First-principles data

According to HSE06+BSE, orthorhombic selenium dioxide (Pmc2$_{1}$, #26) has a binding energy of the lowest Q = 0 exciton of 1.260 eV, a lowest bright exciton energy of 4.255 eV, an absorption edge at α = 10 μm⁻¹ of 4.082 eV, a reflectance at 589 nm of 12.99 % and a refractive index at a wavelength of 589 nm of 2.127. Experiment gives SeO2 (P42/mbc) a refractive index of 1.76 (at 589 nm). At the HSE06+BSE level, rhombohedral ordered Sc$_{0.5}$Ga$_{0.5}$N (R3m, #160) (remark: doubtful: the k-mesh, or the interpolation on it, may be too coarse) shows a binding energy of the lowest Q = 0 exciton of 0.249 eV and a lowest bright exciton energy of 3.072 eV. According to HSE06+BSE, cubic silver tetracyanoborate (P-43m, #215) (-1% uniaxial strain parallel to [001]) has a binding energy of the lowest Q = 0 exciton of 1.853 eV, a lowest bright exciton energy of 4.312 eV and an index of refraction at 589 nm (excitons included) of 1.680. According to G0W0+BSE, wolframite-type ScTaO4 (P2/c) (-3% uniaxial strain along [010]) has a binding energy of the lowest Q = 0 exciton of 0.653 eV and an index of refraction at 589 nm (excitons included) of 2.210.